We ran r²SCAN on HfRh4Zn3 (R-3m, No. 166) and found that its states at the Fermi level is 0.40 per eV per atom.